Simulation summary

Q: What does DFT (r2SCAN) give for WTiSiN (#25)?
A: The λ_e-ph is 0.450 and the electron MFP at 300 K is 5.265 nm.

Task: estimate the r2SCAN+rVV10 result for NaTlBeCl4 (#11).
Answer: average Bader volume per Na atom 9.5 Å3, average Bader volume per Tl atom 30.9 Å3, average Bader volume per Be atom 1.8 Å3 and average Bader volume per Cl atom 31.0 Å3